DFT results

crystal; space group; theory; remark; Weiss temperature [K]
monoclinic CaCuCrS3; P21/m; DFT-r2SCAN; -; 150
monoclinic Ba4YCo3O12; Cm; r2SCAN+U; -; 16
monoclinic Ba2CoSi2O7; -; r2SCAN+U; -; -10
infinite-layer SrCuO2; P4/mmm; DFT-r2SCAN; The state that began with all its spins parallel has lost its moments, and lies 29 meV per spin above this order in r2SCAN, which is far less than parallel spins do in the model. So its spins don't follow the model, and none of these values can be relied on; -385
triclinic Li2CrV(PO4)2(OH)2; P-1; r2SCAN+U; -; 38
orthorhombic CsCr3O8; Pnma; r2SCAN+U; -; -26
tetragonal BaGd2PtO5; P4/mbm; DFT-r2SCAN; -; -11
monoclinic cobalt hydroxychloride; C2/m; r2SCAN+U; -; -4.1